Within HSE06+SOC, the GaSb–InAs0.0625P0.375Sb0.5625 heterointerface, strained to GaSb (001) is found to have a conduction-band offset (InAs0.0625P0.375Sb0.5625 minus GaSb) of -0.435 eV, a valence-band offset (GaSb minus InAs0.0625P0.375Sb0.5625) of 0.166 eV, a theoretical band gap of GaSb of 0.589 eV and a theoretical band gap of InAs0.0625P0.375Sb0.5625 of 0.321 eV.